DFT results

| formula | symmetry | functional | bulk modulus [GPa] |
|---|---|---|---|
| SrB₂S₄ | R3̄ | r2SCAN meta-GGA | 29 |
| La₄GeSbSe₂ | P2/m | r²SCAN+rVV10 | 64 |
| MgBi₄O₉ | P2/c | r2SCAN meta-GGA | 92 |
| GaMn | C2/m | r2SCAN meta-GGA | 93 |